Calculated properties

crystal	space group	theory	result
WMoB$_{2}$	I$\bar{4}$m2	r2SCAN	mean Bader charge (W) 0.82 e; mean Bader charge (Mo) 0.75 e; mean Bader charge (B) -0.78 e
Ca2BiAs	P4/mmm	r2SCAN+rVV10	mean Bader charge (Ca) 1.38 e; mean Bader charge (Bi) -1.11 e; mean Bader charge (As) -1.65 e
TaMn$_{4}$Pt$_{15}$	P4/mmm	r2SCAN	mean Bader charge (Ta) 1.88 e; mean Bader charge (Mn) 1.12 e; mean Bader charge (Pt) -0.42 e
Ac$_{3}$Pa$_{2}$N$_{5}$S$_{2}$	I4/mmm	r2SCAN	mean Bader charge (Ac) 2.10 e; mean Bader charge (Pa) 2.51 e; mean Bader charge (N) -1.71 e; mean Bader charge (S) -1.37 e
Hf6C4P	Cmcm	r2SCAN	mean Bader charge (Hf) 1.77 e; mean Bader charge (C) -2.18 e; mean Bader charge (P) -1.88 e
PbFeZr(PO4)3	R3c	r2SCAN+U	mean Bader charge (Pb) 1.53 e; mean Bader charge (Fe) 2.08 e; mean Bader charge (Zr) 2.82 e; mean Bader charge (P) 3.90 e; mean Bader charge (O) -1.51 e
Ta$_{4}$Rh$_{5}$Ir	P$\bar{1}$	r2SCAN	mean Bader charge (Ta) 1.34 e; mean Bader charge (Rh) -0.82 e; mean Bader charge (Ir) -1.24 e
Sr$_{2}$Pd$_{3}$Zn$_{5}$	Ibam	r2SCAN	mean Bader charge (Sr) 1.41 e; mean Bader charge (Pd) -0.93 e; mean Bader charge (Zn) -0.01 e